{"compound": "LiAlSi3C4", "space_group": "Pmn21", "method": "r2SCAN", "net magnetic moment per formula unit [μB]": 0.00}
{"compound": "Li2Ag3MnF8", "space_group": "P1", "method": "PBE+U", "remark": "another spin order may be lower", "net magnetic moment per formula unit [μB]": 4.00}